DFT results

| Formula | Space group | System | Functional | Result |
|---|---|---|---|---|
| MgI2(0001)/GaAs(111)B | - | - | r2SCAN+rVV10 | ideal work of separation 0.239 J m-2; minimum interfacial distance 2.90 angstrom; potential step due to the interface dipole -0.904 eV |
| AgCuInGaTe4 | I-4 | - | r2SCAN+rVV10 | mean phonon frequency ⟨ω⟩ for Ag atoms 83 cm-1; mean phonon frequency ⟨ω⟩ for Cu atoms 123 cm-1; mean phonon frequency ⟨ω⟩ for In atoms 115 cm-1; mean phonon frequency ⟨ω⟩ for Ga atoms 161 cm-1; mean phonon frequency ⟨ω⟩ for Te atoms 114 cm-1 |
| InAl3As4 | P-43m | Al vacancy (VAl) | HSE06 | (+3/+1) charge transition level above the VBM 0.46 eV; (+3/+1) charge transition level below the CBM 1.72 eV; (+1/−1) charge transition level above the VBM 0.82 eV; (+1/−1) charge transition level below the CBM 1.36 eV; (−1/−2) charge transition level above the VBM 0.94 eV; (−1/−2) charge transition level below the CBM 1.23 eV |
| K6PbF8 | R-3 | - | r2SCAN | formation energy per atom -2.80 eV per atom |
| BaPtInSn2 | Imm2 | (001) plane strained biaxially by -0.8% | r2SCAN | first-shell In bond distance (max.) 2.715 angstrom; (001) out-of-plane strain 0.763 % |
| Ba(NH3)2(BH4)2 | Pnc2 | - | r2SCAN+rVV10 | computed band-gap energy 5.84 eV |
| CaMn4O8 | C2/m | - | r2SCAN+U | hole band mass in a direction inclined at 7° to [100] 0.94 m0; hole effective mass along the b axis 2.5 m0; hole effective mass at 7° from the c* axis 7.5 m0 |
| C4H6N4O3S2 | P-1 | - | r2SCAN+D3(BJ)-ATM | effective mass of electrons 3.05 m0 |
| TmOI | P4/nmm | Eu substitutional on Tm (EuTm) | r2SCAN+rVV10 with HSE06 band edges | PL FWHM (300 K, electron capture, initial charge 0) 0.41 eV |
| CsNaInI3 | P2_1/m | - | r2SCAN+rVV10 | volume per atom 42.9 Å³ per atom |
| Ca3VN3 | Cmcm | P substitutional on N (P_N), 8g site at (0.19, 0.62, 0.25) | r2SCAN with HSE06 band edges | (+1/0) charge transition level above the VBM 0.22 eV; (+1/0) charge transition level below the CBM 1.66 eV; (0/−1) charge transition level above the VBM 1.71 eV; (0/−1) charge transition level below the CBM 0.17 eV |
| BaSrHfSnO6 | F-43m | - | r2SCAN | C11 323 GPa; C12 92.0 GPa; C44 95.6 GPa |